Ag$_5$Sn (space group Amm2)
functional: PBEsol
volume of the unit cell (Z = 2): 213.1 Å³

Nb$_4$Ga$_2$BC (space group P312)
functional: PBEsol
volume of the unit cell: 347.3 Å³
number of formula units Z: 3

CaZnSn (space group P63/mmc)
functional: HSE06
volume of the unit cell: 152.6 Å³
number of atoms in the cell: 6
volume per atom: 25.44 Å³

InAl4N2As3 (space group R3m)
functional: PBEsol
volume of the unit cell (hexagonal axes, Z = 3): 550.4 Å³
volume per atom: 18.35 Å³

Sn2GeSi5 (space group P-42m)
functional: PBEsol
volume of the unit cell (8 atoms): 188.9 Å³

TaMo$_2$ (space group Cmmm)
functional: PBEsol
volume of the unit cell: 191.8 Å³
number of formula units Z: 4

Ta3W2Mo (space group Cmmm)
functional: EAM (force field)
volume of the unit cell (12 atoms): 201.5 Å³
volume per atom: 16.79 Å³

Ru$_4$IrRhSi$_2$ (space group P$\bar{4}$m2)
functional: HSE06
volume of the unit cell: 106.6 Å³
number of atoms in the cell: 8
volume per atom: 13.33 Å³

PdGeO$_3$ (space group Pnma)
functional: r2SCAN
volume of the unit cell: 233.0 Å³
number of atoms in the cell: 20

In$_2$S$_3$ (space group P6$_1$)
functional: r2SCAN+rVV10
volume of the unit cell: 770.7 Å³
number of formula units Z: 6

Sc$_4$GeAsTe$_2$ (space group P2/m)
functional: r2SCAN+rVV10
volume of the unit cell: 182.9 Å³
number of formula units Z: 1

MgZn$_4$O$_5$ (space group P2$_1$)
functional: r2SCAN
volume of the unit cell: 236.2 Å³
number of formula units Z: 2